DFT results

crystal	space group	case	method	result	lab value
CuAu-ordered copper indium disulfide	P-4m2, #115	-0.5% biaxial strain in the (001) plane	PET-MAD-S 1.6+D3(BJ) (machine-learned potential)	lowest optical phonon at the zone centre (negative if imaginary) 60.83 cm⁻¹	-
triclinic In2 O6 Sc1 Y1	P1, #1	-	r2SCAN meta-GGA	lowest optical phonon at the zone centre (negative if imaginary) 94.39 cm⁻¹; mean electronic relative permittivity 4.152; long-wavelength refractive index (mean over directions) 2.038	-
scheelite scandium orthovanadate	-	-2% biaxial strain in the (110) plane	GGA-PBEsol	lowest optical phonon at the zone centre (negative if imaginary) 153.4 cm⁻¹; mean electronic relative permittivity 6.278; long-wavelength refractive index (mean over directions) 2.506	-
rhombohedral Mg1 Pb3 S5 Sn1	R3m, #160	-	GGA-PBEsol	lowest optical phonon at the zone centre (negative if imaginary) 35.69 cm⁻¹	-
In3Ga	Pm-3m	on the lattice of Mg3Ga	GGA-PBEsol	lowest optical phonon at the zone centre (negative if imaginary) 71.63 cm⁻¹	-
orthorhombic B1 Ga3 P3 Sb1	Amm2, #38	on the lattice of Al3BP3Sb	r2SCAN meta-GGA	lowest optical phonon at the zone centre (negative if imaginary) 81.77 cm⁻¹	-
tetragonal Mo1 Pd4 W1	P4/mmm, #123	-	PET-OMat-S (machine-learned potential)	lowest optical phonon at the zone centre (negative if imaginary) 60.67 cm⁻¹	-
triclinic silicon(IV) oxide	P1, #1	-	r2SCAN meta-GGA	lowest optical phonon at the zone centre (negative if imaginary) 49.35 cm⁻¹; mean electronic relative permittivity 1.976; long-wavelength refractive index (mean over directions) 1.406	SiO2 (phase not stated): electronic permittivity 2.3 (square of refractive index); SiO2 (quartz, P3121): refractive index 1.55 (visible range)
V2GaGe	P63/mmc	-	PET-OMAD-S (machine-learned potential)	lowest optical phonon at the zone centre (negative if imaginary) 108.7 cm⁻¹	-
SnB2TiO6	R-3	-	GGA-PBEsol	lowest optical phonon at the zone centre (negative if imaginary) -31.27 cm⁻¹; mean electronic relative permittivity 5.896; long-wavelength refractive index (mean over directions) 2.428; birefringence (extraordinary less ordinary index) -0.066	-
tetragonal Co2 In3 Ni1	P4/mmm, #123	-	PET-OMat-S (machine-learned potential)	lowest optical phonon at the zone centre (negative if imaginary) 82.26 cm⁻¹	-
monoclinic Cl4 In1 K2 Rb1	P2/m, #10	-1.5% biaxial strain in the (001) plane	r2SCAN meta-GGA	lowest optical phonon at the zone centre (negative if imaginary) 27.87 cm⁻¹; mean electronic relative permittivity 2.753; long-wavelength refractive index (mean over directions) 1.659	-